Computed values

Within HSE06 + spin-orbit coupling, p-type conduction in K2NiAs2 [Cmcm] is found to have a thermopower S with 1e+18 carriers/cm³ at 600 K of 731 μV K⁻¹, a thermopower S with 1e+19 carriers/cm³ at 600 K of 532 μV K⁻¹, a thermopower S with 1e+20 carriers/cm³ at 600 K of 332 μV K⁻¹ and a thermopower S with 1e+21 carriers/cm³ at 600 K of 122 μV K⁻¹.
Conduction-band electrons in CaAlSiH [P3m1] was studied in HSE06 + spin-orbit coupling, where its thermopower S with 1e+18 carriers/cm³ at 600 K equals -614 μV K⁻¹, its thermopower S with 1e+19 carriers/cm³ at 600 K equals -416 μV K⁻¹, its thermopower S with 1e+20 carriers/cm³ at 600 K equals -221 μV K⁻¹ and its thermopower S with 1e+21 carriers/cm³ at 600 K equals -64 μV K⁻¹.
Conduction-band electrons in Hf7ZrO16 [I-4m2] was studied in r2SCAN + spin-orbit coupling, where its thermopower S with 1e+18 carriers/cm³ at 600 K equals -700 μV K⁻¹, its thermopower S with 1e+19 carriers/cm³ at 600 K equals -502 μV K⁻¹, its thermopower S with 1e+20 carriers/cm³ at 600 K equals -308 μV K⁻¹ and its thermopower S with 1e+21 carriers/cm³ at 600 K equals -131 μV K⁻¹.
Within HSE06 + spin-orbit coupling, p-type conduction in arsenic pentoxide [P4_12_12] (remark: The holes are so heavy that they may hop rather than move in bands, which the calculation assumes) is found to have a thermopower S with 1e+18 carriers/cm³ at 600 K of 765 μV K⁻¹, a thermopower S with 1e+19 carriers/cm³ at 600 K of 567 μV K⁻¹, a thermopower S with 1e+20 carriers/cm³ at 600 K of 370 μV K⁻¹ and a thermopower S with 1e+21 carriers/cm³ at 600 K of 179 μV K⁻¹.
Within HSE06 + spin-orbit coupling, conduction-band electrons in Na3MoO3F3 [R3] is found to have a thermopower S with 1e+18 carriers/cm³ at 600 K of -719 μV K⁻¹, a thermopower S with 1e+19 carriers/cm³ at 600 K of -521 μV K⁻¹, a thermopower S with 1e+20 carriers/cm³ at 600 K of -324 μV K⁻¹ and a thermopower S with 1e+21 carriers/cm³ at 600 K of -136 μV K⁻¹.
P-type conduction in zirconium diiodide [Pmn2_1] was studied in r2SCAN + spin-orbit coupling (remark: The undoped crystal's own electrons and holes change the coefficient by 10 μV/K or more up to 10¹⁸ per cm³ at 300 K, up to 10²⁰ at 600 K and up to 10²⁰ at 900 K, and the second set's often at heavier doping and lower temperature too. Those values, of which some even have their sign reversed, hang on the gap, and on giving electrons and holes the same relaxation time. r2SCAN usually makes a gap too narrow. HSE06 gives these bands a gap of 0.65 eV), where its thermopower S with 1e+18 carriers/cm³ at 600 K equals -12 μV K⁻¹, its thermopower S with 1e+19 carriers/cm³ at 600 K equals 85 μV K⁻¹, its thermopower S with 1e+20 carriers/cm³ at 600 K equals 218 μV K⁻¹ and its thermopower S with 1e+21 carriers/cm³ at 600 K equals 91 μV K⁻¹.
P-type conduction in BaCaPb [Pnma] was studied in r2SCAN + spin-orbit coupling (remark: The undoped crystal's own electrons and holes change the coefficient by 10 μV/K or more up to 10¹⁹ per cm³ at 600 K and up to 10²⁰ at 900 K, and the second set's often at heavier doping and lower temperature too. Those values, of which some even have their sign reversed, hang on the gap, and on giving electrons and holes the same relaxation time. r2SCAN usually makes a gap too narrow), where its thermopower S with 1e+18 carriers/cm³ at 600 K equals -82 μV K⁻¹, its thermopower S with 1e+19 carriers/cm³ at 600 K equals 257 μV K⁻¹, its thermopower S with 1e+20 carriers/cm³ at 600 K equals 231 μV K⁻¹ and its thermopower S with 1e+21 carriers/cm³ at 600 K equals 67 μV K⁻¹.
Conduction-band electrons in LiYSiO4 [P2_1/c] was studied in r2SCAN + spin-orbit coupling, where its thermopower S with 1e+18 carriers/cm³ at 600 K equals -523 μV K⁻¹, its thermopower S with 1e+19 carriers/cm³ at 600 K equals -327 μV K⁻¹ and its thermopower S with 1e+20 carriers/cm³ at 600 K equals -147 μV K⁻¹.
Holes in bixbyite In2O3 [Ia-3] was studied in HSE06 + spin-orbit coupling (remark: The holes are so heavy that they may hop rather than move in bands, which the calculation assumes), where its thermopower S with 1e+18 carriers/cm³ at 600 K equals 858 μV K⁻¹, its thermopower S with 1e+19 carriers/cm³ at 600 K equals 660 μV K⁻¹, its thermopower S with 1e+20 carriers/cm³ at 600 K equals 461 μV K⁻¹ and its thermopower S with 1e+21 carriers/cm³ at 600 K equals 263 μV K⁻¹.
Within HSE06 + spin-orbit coupling, p-type conduction in AgSnAsTe3 [P2_1/m] is found to have a thermopower S with 1e+18 carriers/cm³ at 600 K of 272 μV K⁻¹, a thermopower S with 1e+19 carriers/cm³ at 600 K of 421 μV K⁻¹, a thermopower S with 1e+20 carriers/cm³ at 600 K of 236 μV K⁻¹ and a thermopower S with 1e+21 carriers/cm³ at 600 K of 67 μV K⁻¹.
P-type conduction in Ba2YInS5 [Cmc2_1] was studied in HSE06 + spin-orbit coupling, where its thermopower S with 1e+18 carriers/cm³ at 600 K equals 661 μV K⁻¹, its thermopower S with 1e+19 carriers/cm³ at 600 K equals 464 μV K⁻¹, its thermopower S with 1e+20 carriers/cm³ at 600 K equals 274 μV K⁻¹ and its thermopower S with 1e+21 carriers/cm³ at 600 K equals 123 μV K⁻¹.
Within r2SCAN + spin-orbit coupling, conduction-band electrons in TiPdSi [Pnma] (remark: The undoped crystal's own electrons and holes change the coefficient by 10 μV/K or more up to 10²⁰ per cm³ at 300 K, up to 10²¹ at 600 K and up to 10²¹ at 900 K, and the second set's often at heavier doping and lower temperature too. Those values, of which some even have their sign reversed, hang on the overlap, and on giving electrons and holes the same relaxation time. HSE06 gives these bands no gap) is found to have a thermopower S with 1e+18 carriers/cm³ at 600 K of 23 μV K⁻¹, a thermopower S with 1e+19 carriers/cm³ at 600 K of 22 μV K⁻¹, a thermopower S with 1e+20 carriers/cm³ at 600 K of 13 μV K⁻¹ and a thermopower S with 1e+21 carriers/cm³ at 600 K of -54 μV K⁻¹.
Holes in Na2SiO3 [Cmc21] was studied in HSE06 + spin-orbit coupling, where its thermopower S with 1e+18 carriers/cm³ at 600 K equals 834 μV K⁻¹, its thermopower S with 1e+19 carriers/cm³ at 600 K equals 636 μV K⁻¹, its thermopower S with 1e+20 carriers/cm³ at 600 K equals 437 μV K⁻¹ and its thermopower S with 1e+21 carriers/cm³ at 600 K equals 240 μV K⁻¹.
Within r2SCAN + spin-orbit coupling, electrons in KNaMg2Si4O10F2 [C2/m] is found to have a thermopower S with 1e+18 carriers/cm³ at 600 K of -495 μV K⁻¹, a thermopower S with 1e+19 carriers/cm³ at 600 K of -299 μV K⁻¹ and a thermopower S with 1e+20 carriers/cm³ at 600 K of -124 μV K⁻¹.
Holes in HoAl3(BO3)4 [R32] was studied in r2SCAN + spin-orbit coupling (remark: The holes are so heavy that they may hop rather than move in bands, which the calculation assumes), where its thermopower S with 1e+18 carriers/cm³ at 600 K equals 900 μV K⁻¹, its thermopower S with 1e+19 carriers/cm³ at 600 K equals 703 μV K⁻¹, its thermopower S with 1e+20 carriers/cm³ at 600 K equals 505 μV K⁻¹ and its thermopower S with 1e+21 carriers/cm³ at 600 K equals 311 μV K⁻¹.
Within HSE06 + spin-orbit coupling, p-type conduction in lithium magnesium nitride [Pnma] is found to have a thermopower S with 1e+18 carriers/cm³ at 600 K of 790 μV K⁻¹, a thermopower S with 1e+19 carriers/cm³ at 600 K of 592 μV K⁻¹, a thermopower S with 1e+20 carriers/cm³ at 600 K of 395 μV K⁻¹ and a thermopower S with 1e+21 carriers/cm³ at 600 K of 210 μV K⁻¹.
P-type conduction in AuCdSb [F-43m] was studied in HSE06 + spin-orbit coupling, where its thermopower S with 1e+18 carriers/cm³ at 600 K equals 6 μV K⁻¹, its thermopower S with 1e+19 carriers/cm³ at 600 K equals 6 μV K⁻¹, its thermopower S with 1e+20 carriers/cm³ at 600 K equals 6 μV K⁻¹ and its thermopower S with 1e+21 carriers/cm³ at 600 K equals 7 μV K⁻¹.
Holes in alpha-quartz BeF2 [P3121] was studied in r2SCAN + spin-orbit coupling (remark: The holes are so heavy that they may hop rather than move in bands, which the calculation assumes), where its thermopower S with 1e+18 carriers/cm³ at 600 K equals 902 μV K⁻¹, its thermopower S with 1e+19 carriers/cm³ at 600 K equals 704 μV K⁻¹, its thermopower S with 1e+20 carriers/cm³ at 600 K equals 506 μV K⁻¹ and its thermopower S with 1e+21 carriers/cm³ at 600 K equals 307 μV K⁻¹.
Within r2SCAN + spin-orbit coupling, electrons in Sr2CaTeO6 [P21/c] is found to have a thermopower S with 1e+18 carriers/cm³ at 600 K of -504 μV K⁻¹, a thermopower S with 1e+19 carriers/cm³ at 600 K of -308 μV K⁻¹, a thermopower S with 1e+20 carriers/cm³ at 600 K of -135 μV K⁻¹ and a thermopower S with 1e+21 carriers/cm³ at 600 K of -74 μV K⁻¹.
Holes in Ba2HfO4 [I4/mmm] was studied in HSE06 + spin-orbit coupling, where its thermopower S with 1e+18 carriers/cm³ at 600 K equals 771 μV K⁻¹, its thermopower S with 1e+19 carriers/cm³ at 600 K equals 573 μV K⁻¹, its thermopower S with 1e+20 carriers/cm³ at 600 K equals 376 μV K⁻¹ and its thermopower S with 1e+21 carriers/cm³ at 600 K equals 187 μV K⁻¹.
P-type conduction in Ba2HoSbO6 [Fm-3m] was studied in r2SCAN + spin-orbit coupling, where its thermopower S with 1e+18 carriers/cm³ at 600 K equals 817 μV K⁻¹, its thermopower S with 1e+19 carriers/cm³ at 600 K equals 618 μV K⁻¹, its thermopower S with 1e+20 carriers/cm³ at 600 K equals 420 μV K⁻¹ and its thermopower S with 1e+21 carriers/cm³ at 600 K equals 223 μV K⁻¹.
Within HSE06 + spin-orbit coupling, electrons in Ba2ScSbO6 [Fm-3m] is found to have a thermopower S with 1e+18 carriers/cm³ at 600 K of -609 μV K⁻¹, a thermopower S with 1e+19 carriers/cm³ at 600 K of -411 μV K⁻¹, a thermopower S with 1e+20 carriers/cm³ at 600 K of -221 μV K⁻¹ and a thermopower S with 1e+21 carriers/cm³ at 600 K of -78 μV K⁻¹.
Electrons in Li4NH [I41/a] was studied in HSE06 + spin-orbit coupling, where its thermopower S with 1e+18 carriers/cm³ at 600 K equals -502 μV K⁻¹, its thermopower S with 1e+19 carriers/cm³ at 600 K equals -308 μV K⁻¹, its thermopower S with 1e+20 carriers/cm³ at 600 K equals -145 μV K⁻¹ and its thermopower S with 1e+21 carriers/cm³ at 600 K equals -117 μV K⁻¹.
Within HSE06 + spin-orbit coupling, conduction-band electrons in YBi2O4Br [P4/mmm] is found to have a thermopower S with 1e+18 carriers/cm³ at 600 K of -432 μV K⁻¹, a thermopower S with 1e+19 carriers/cm³ at 600 K of -240 μV K⁻¹ and a thermopower S with 1e+20 carriers/cm³ at 600 K of -86 μV K⁻¹.